Calculated properties

Calculations on trigonal RuW3C2N2 [P3m1] with HSE yield a volume of the conventional unit cell of 81.98 Å³ and a number of atoms in the cell of 8. Calculations on trigonal SrCeNi2P2 [P-3m1] with r²SCAN yield a cell volume of 112.6 Å³, a number of formula units Z of 1 and a volume per atom of 18.76 Å³. With r²SCAN, we obtain for monoclinic BaAu2SnTe2Se2 [C2] a cell volume of 523.4 Å³, a number of formula units Z of 2 and a volume per atom of 32.71 Å³. Calculations on BaLaScZrO6 [R3] with HSE yield a volume of the unit cell (hexagonal axes, 30 atoms) of 422.7 Å³. Calculations on orthorhombic WFeB [Pnma] with r²SCAN yield a unit cell volume (12 atoms) of 125.5 Å³. With GGA-PBEsol, we obtain for hexagonal ZrNbMoN3 [P6_322] a volume of the unit cell (12 atoms) of 129.3 Å³ and a volume per atom of 10.77 Å³. Calculations on ZnGeAs2 [Pna21] with r²SCAN+rVV10 yield a unit-cell volume of 356.3 Å³, a number of atoms in the cell of 16 and a volume per atom of 22.27 Å³. Calculations on rhombohedral trirhenium nonachloride [R-3m] with MS2 (remark: it relaxed far from the starting structure) yield a cell volume V (hexagonal axes) of 2064 Å³ and a number of formula units Z of 18. Calculations on trigonal Sc3Sb2S [P-3m1] with r²SCAN+rVV10 yield a unit-cell volume (6 atoms) of 134.5 Å³ and a volume per atom of 22.42 Å³. Calculations on monoclinic Zr2TaTe6 [C2/m] with r²SCAN yield a unit cell volume (Z = 2) of 558.5 Å³. With rev-vdW-DF2, we obtain for hexagonal hafnium(III) nitride [P6_3mc] a volume of the unit cell of 58.36 Å³, a number of atoms in the cell of 4 and a volume per atom of 14.59 Å³. With r²SCAN, we obtain for Mg8Hg3RuS12 [P1] a cell volume V (Z = 1) of 554.9 Å³ and a volume per atom of 23.12 Å³. With PET-OMat-S (machine-learned potential), we obtain for tetragonal AgZnGa6 [P4/mmm] a cell volume of 146.7 Å³ and a number of atoms in the cell of 8. With GGA-PBEsol, we obtain for PdSi2P3 [Imm2] a volume of the unit cell of 217.4 Å³ and a number of atoms in the cell of 12. With GGA-PBEsol, we obtain for orthorhombic strontium titanium trioxide [Amm2] a unit-cell volume (Z = 2) of 118.4 Å³. With GGA-PBEsol, we obtain for orthorhombic Sc2Mn2Al [Immm] a unit cell volume of 160.4 Å³ and a number of formula units Z of 2. Calculations on Cu2ZnBr4 [I-42m] with SCAN+rVV10 yield a volume of the conventional unit cell of 342.3 Å³, a number of formula units Z of 2 and a volume per atom of 24.45 Å³. With GGA-PBEsol, we obtain for ScPO3 [R3m] a conventional cell volume (hexagonal axes) of 211.0 Å³ and a number of formula units Z of 3. Calculations on WMo2VSO7 [Cm] with PBE+D3(BJ) yield a volume of the conventional unit cell (24 atoms) of 292.4 Å³. Calculations on orthorhombic scandium orthoniobate [Pnc2] with r²SCAN yield a cell volume V (Z = 2) of 140.8 Å³. With GGA-PBEsol, we obtain for Cs3PS3 [R3m] a conventional cell volume (hexagonal axes, 21 atoms) of 685.1 Å³. Calculations on W2Mo2SeTe7 [Pm] with PBE+D3(BJ) yield a volume of the conventional unit cell of 289.1 Å³ and a number of atoms in the cell of 12. With r²SCAN+rVV10, we obtain for hexagonal K6FeS4 [P6_3mc] a unit cell volume (Z = 2) of 622.4 Å³. With GGA-PBEsol, we obtain for monoclinic Fe4B3 [C2/c] a unit cell volume (28 atoms) of 231.6 Å³.